CoCs2SeSF (space group P3m1) by DFT (PBEsol) => unit cell volume (6 atoms) 133.6 Å³
In2Ir2O8H (space group P1) by r2SCAN meta-GGA => conventional cell volume 142.0 Å³, number of formula units Z 1
Al2Ga2PSbAs2 (space group Pm) by GFN1-xTB (tight binding) => cell volume 187.8 Å³, number of formula units Z 1
ordered Mg0.5Zn0.5Al2O4 (space group R3m) by DFT (PBEsol) => unit-cell volume (hexagonal axes, 42 atoms) 395.7 Å³
SnNi4U (space group F-43m) by r2SCAN meta-GGA => volume of the unit cell 344.9 Å³, number of formula units Z 4
RhNa2 (space group Fm-3m) by DFT (PBEsol) => cell volume V (12 atoms) 302.9 Å³
RuPtNiAl (space group F-43m) by HSEsol => cell volume V 208.8 Å³, number of formula units Z 4
ordered In0.5Ga0.5 (space group Pm-3m) by DFT (PBEsol) => volume of the unit cell 43.48 Å³, number of atoms in the cell 2, volume per atom 21.74 Å³
AlIrHfMg (space group F-43m) by MS0 => volume of the conventional unit cell 262.9 Å³, number of atoms in the cell 16, volume per atom 16.43 Å³
AlAgZr (space group P-6m2) by r2SCAN meta-GGA => cell volume (3 atoms) 55.86 Å³, volume per atom 18.62 Å³
AlHf3C (space group Cmcm) by DFT (PBEsol) => cell volume V (20 atoms) 339.5 Å³
TiPtAl (space group P63/mmc) by r2SCAN meta-GGA => unit-cell volume (6 atoms) 91.92 Å³
ordered Mg1.5Zn0.5SiO4 (space group R-3m) by DFT (PBEsol) => conventional cell volume (hexagonal axes, 42 atoms) 400.8 Å³, volume per atom 9.544 Å³
InCdCsCl6 (space group P312) by DFT (PBEsol) => cell volume 297.5 Å³, number of atoms in the cell 9
Al2In3P3Sb2 (space group Imm2) by DFT-LDA => cell volume V 516.2 Å³, number of formula units Z 2, volume per atom 25.81 Å³
Ir2Rh2Zn2AlIn (space group P-42m) by DFT (PBEsol) => unit-cell volume 224.9 Å³, number of atoms in the cell 16
LaPd2Ge2 (space group I4/mmm) by DFT (PBE) => cell volume V (10 atoms) 200.9 Å³, volume per atom 20.09 Å³
BaAg2Br8 (space group I422) by r2SCAN meta-GGA (remark: doubtful: it relaxed to a cell whose proportions differ from the given one's by over 8%) => unit cell volume 743.7 Å³, number of formula units Z 2
cubic PbTiO3 (space group Pm-3m) by DFT (PBEsol) => unit cell volume 60.20 Å³, number of formula units Z 1
BaSn2 (space group P-3m1) by r2SCAN+rVV10 => unit cell volume (Z = 1) 105.8 Å³
AuPS2 (space group Cm) by PBEsol+D3(BJ) => unit cell volume 159.2 Å³, number of atoms in the cell 8, volume per atom 19.90 Å³
NaCl-type SnS by DFT (PBE) => unit cell volume 199.5 Å³, number of atoms in the cell 8, volume per atom 24.93 Å³
VNb2C2 (space group P4/mbm) by LAK => unit cell volume (Z = 2) 114.4 Å³, volume per atom 11.44 Å³
Cr2RuSb6 (space group P21/c) by r2SCAN+rVV10 => cell volume 400.0 Å³, number of atoms in the cell 18